DFT results

* CeLaSi3 in Cmcm: r2SCAN La-site V_zz -1.73 ×10²¹ V/m², (V_xx − V_yy)/V_zz at the La site 0.40, magnitude of C_Q(La) 8.63 MHz, position of the highest-frequency peak in the lanthanum NQR spectrum 1.82 MHz
* LaPO4 in Pnma: r2SCAN La-site V_zz 12.7 ×10²¹ V/m², (V_xx − V_yy)/V_zz at the La site 0.72, magnitude of C_Q(La) 63.3 MHz, position of the highest-frequency peak in the lanthanum NQR spectrum 12.8 MHz, P-site V_zz 1.51 ×10²¹ V/m², (V_xx − V_yy)/V_zz at the P site 0.09
* Ni20Sc3P6 in Fm-3m: r2SCAN P-site V_zz 0.63 ×10²¹ V/m², (V_xx − V_yy)/V_zz at the P site 0.00
* HgCeTlSe3 in Cmcm: r²SCAN+rVV10 Tl-site V_zz 3.81 ×10²¹ V/m²
* C11H20N2O in P21: r²SCAN+rVV10 O-site V_zz -14.5 ×10²¹ V/m², (V_xx − V_yy)/V_zz at the O site 0.33, magnitude of C_Q(O) 9.00 MHz, position of the highest-frequency peak in the oxygen NQR spectrum 2.64 MHz
* Mg2RhCu2 in R-3m: r2SCAN Mg-site V_zz 1.08 ×10²¹ V/m², (V_xx − V_yy)/V_zz at the Mg site 0.00, magnitude of C_Q(Mg) 5.18 MHz, position of the highest-frequency peak in the magnesium NQR spectrum 1.55 MHz, Rh-site V_zz -9.83 ×10²¹ V/m², (V_xx − V_yy)/V_zz at the Rh site 0.00
* MoSeS3Cl in P-1: r²SCAN+rVV10 Cl-site V_zz 18.2 ×10²¹ V/m², (V_xx − V_yy)/V_zz at the Cl site 0.09, magnitude of C_Q(Cl) 36.0 MHz, position of the highest-frequency peak in the chlorine NQR spectrum 18.0 MHz
* ordered Hf0.5Ti2.5C2 in C2/m: r2SCAN Hf-site V_zz 3.07 ×10²¹ V/m², (V_xx − V_yy)/V_zz at the Hf site 0.21, magnitude of C_Q(Hf) 250 MHz, position of the highest-frequency peak in the hafnium NQR spectrum 53.3 MHz
* Sr2Pd4Bi3Sb in P-4m2: r²SCAN+rVV10 Sr-site V_zz 0.24 ×10²¹ V/m², (V_xx − V_yy)/V_zz at the Sr site 0.95, magnitude of C_Q(Sr) 1.74 MHz, position of the highest-frequency peak in the strontium NQR spectrum 0.268 MHz, Sb-site V_zz -13.9 ×10²¹ V/m², (V_xx − V_yy)/V_zz at the Sb site 0.00
* Sr5Ag2Sn in I4/mcm: r2SCAN Ag-site V_zz -3.89 ×10²¹ V/m², (V_xx − V_yy)/V_zz at the Ag site 0.38, Sn-site V_zz 1.91 ×10²¹ V/m², (V_xx − V_yy)/V_zz at the Sn site 0.00
* Fe3Hf2Si in P63/mmc: r2SCAN Si-site V_zz -1.69 ×10²¹ V/m², (V_xx − V_yy)/V_zz at the Si site 0.00
* Al2Pt3Sc3 in P63/mcm: r2SCAN Sc-site V_zz 2.33 ×10²¹ V/m², (V_xx − V_yy)/V_zz at the Sc site 0.67, magnitude of C_Q(Sc) 12.4 MHz, position of the highest-frequency peak in the scandium NQR spectrum 2.53 MHz, Al-site V_zz -0.14 ×10²¹ V/m², (V_xx − V_yy)/V_zz at the Al site 0.00
* Cs2YCd3F12 in R-3m: r2SCAN Cd-site V_zz 4.36 ×10²¹ V/m², (V_xx − V_yy)/V_zz at the Cd site 0.30
* HfP2S6 in R3: r²SCAN+rVV10 Hf-site V_zz -11.5 ×10²¹ V/m², (V_xx − V_yy)/V_zz at the Hf site 0.00, magnitude of C_Q(Hf) 935 MHz, position of the highest-frequency peak in the hafnium NQR spectrum 200 MHz
* Al2Ru3La5 in I213: r2SCAN Ru-site V_zz -16.1 ×10²¹ V/m², (V_xx − V_yy)/V_zz at the Ru site 0.78, magnitude of C_Q(Ru) 179 MHz, position of the highest-frequency peak in the ruthenium NQR spectrum 49.0 MHz, Al-site V_zz 2.60 ×10²¹ V/m², (V_xx − V_yy)/V_zz at the Al site 0.00
* RhFeCaAs2 in I-4m2: r2SCAN Ca-site V_zz -1.12 ×10²¹ V/m², (V_xx − V_yy)/V_zz at the Ca site 0.12, magnitude of C_Q(Ca) 1.11 MHz, position of the highest-frequency peak in the calcium NQR spectrum 0.237 MHz, Fe-site V_zz 3.36 ×10²¹ V/m², (V_xx − V_yy)/V_zz at the Fe site 0.06
* Ag3AsO4 in C2/c: r2SCAN As-site V_zz -0.89 ×10²¹ V/m², (V_xx − V_yy)/V_zz at the As site 0.34, magnitude of C_Q(As) 6.66 MHz, position of the highest-frequency peak in the arsenic NQR spectrum 3.39 MHz
* In2AuAg2Pd2 in C2/m: r2SCAN Pd-site V_zz -3.26 ×10²¹ V/m², (V_xx − V_yy)/V_zz at the Pd site 0.32, magnitude of C_Q(Pd) 52.0 MHz, position of the highest-frequency peak in the palladium NQR spectrum 15.3 MHz, Ag-site V_zz 2.99 ×10²¹ V/m², (V_xx − V_yy)/V_zz at the Ag site 0.37
* Zr2Gd2O7 in C2/m: r2SCAN Gd-site V_zz -14.7 ×10²¹ V/m², (V_xx − V_yy)/V_zz at the Gd site 0.34, magnitude of C_Q(Gd) 451 MHz, position of the highest-frequency peak in the gadolinium NQR spectrum 229 MHz, Zr-site V_zz -3.42 ×10²¹ V/m², (V_xx − V_yy)/V_zz at the Zr site 0.93
* PtScSi2 in Pnma: r2SCAN Sc-site V_zz 1.96 ×10²¹ V/m², (V_xx − V_yy)/V_zz at the Sc site 0.54, magnitude of C_Q(Sc) 10.4 MHz, position of the highest-frequency peak in the scandium NQR spectrum 2.17 MHz
* MoSeBr3 in P2/c: r²SCAN+U+rVV10 Mo-site V_zz -3.14 ×10²¹ V/m², (V_xx − V_yy)/V_zz at the Mo site 0.25, magnitude of C_Q(Mo) 1.67 MHz, position of the highest-frequency peak in the molybdenum NQR spectrum 0.496 MHz, Se-site V_zz 27.5 ×10²¹ V/m², (V_xx − V_yy)/V_zz at the Se site 0.07
* Zr4C2SbP in P-6m2: r2SCAN P-site V_zz -0.79 ×10²¹ V/m², (V_xx − V_yy)/V_zz at the P site 0.00
* ZrHf3Sc4N8 in R-3m: r2SCAN Hf-site V_zz -1.10 ×10²¹ V/m², (V_xx − V_yy)/V_zz at the Hf site 0.30, magnitude of C_Q(Hf) 89.9 MHz, position of the highest-frequency peak in the hafnium NQR spectrum 19.1 MHz, Zr-site V_zz 0.23 ×10²¹ V/m², (V_xx − V_yy)/V_zz at the Zr site 0.00
* Ru2Lu5O12 in C2/m: r2SCAN Ru-site V_zz -17.6 ×10²¹ V/m², (V_xx − V_yy)/V_zz at the Ru site 0.66, magnitude of C_Q(Ru) 196 MHz, position of the highest-frequency peak in the ruthenium NQR spectrum 54.9 MHz
* Co3MnNb2 in R-3m: r2SCAN Nb-site V_zz -1.62 ×10²¹ V/m², (V_xx − V_yy)/V_zz at the Nb site 0.50, magnitude of C_Q(Nb) 12.6 MHz, position of the highest-frequency peak in the niobium NQR spectrum 2.05 MHz, Mn-site V_zz -2.04 ×10²¹ V/m², (V_xx − V_yy)/V_zz at the Mn site 0.09
* CuBi2S4 in Pnma: r²SCAN+rVV10 Cu-site V_zz 6.71 ×10²¹ V/m², (V_xx − V_yy)/V_zz at the Cu site 0.20, magnitude of C_Q(Cu) 35.7 MHz, position of the highest-frequency peak in the copper NQR spectrum 18.0 MHz
* Rh5Sc2B4 in Fmmm: r2SCAN Sc-site V_zz -2.03 ×10²¹ V/m², (V_xx − V_yy)/V_zz at the Sc site 0.83, magnitude of C_Q(Sc) 10.8 MHz, position of the highest-frequency peak in the scandium NQR spectrum 2.14 MHz, B-site V_zz 0.93 ×10²¹ V/m², (V_xx − V_yy)/V_zz at the B site 0.89
* ordered Pd3Ga0.75Al0.25 in P4/mmm: r2SCAN Al-site V_zz -0.11 ×10²¹ V/m², (V_xx − V_yy)/V_zz at the Al site 0.00, magnitude of C_Q(Al) 0.401 MHz, position of the highest-frequency peak in the aluminum NQR spectrum 0.120 MHz
* CaLaMg10 in Pmmm: r2SCAN Ca-site V_zz 0.98 ×10²¹ V/m², (V_xx − V_yy)/V_zz at the Ca site 0.29, magnitude of C_Q(Ca) 0.966 MHz, position of the highest-frequency peak in the calcium NQR spectrum 0.205 MHz, La-site V_zz 1.50 ×10²¹ V/m², (V_xx − V_yy)/V_zz at the La site 0.42
* W2Ta in C2/m: r2SCAN Ta-site V_zz 5.23 ×10²¹ V/m², (V_xx − V_yy)/V_zz at the Ta site 0.08, magnitude of C_Q(Ta) 401 MHz, position of the highest-frequency peak in the tantalum NQR spectrum 85.8 MHz
* Re3MgLa5O16 in P-1: r2SCAN Mg-site V_zz 0.80 ×10²¹ V/m², (V_xx − V_yy)/V_zz at the Mg site 0.46, magnitude of C_Q(Mg) 3.86 MHz, position of the highest-frequency peak in the magnesium NQR spectrum 1.12 MHz
* PdSc2Ge in P21/m: r2SCAN Pd-site V_zz 12.3 ×10²¹ V/m², (V_xx − V_yy)/V_zz at the Pd site 0.14, magnitude of C_Q(Pd) 197 MHz, position of the highest-frequency peak in the palladium NQR spectrum 58.8 MHz, Ge-site V_zz 4.42 ×10²¹ V/m², (V_xx − V_yy)/V_zz at the Ge site 0.33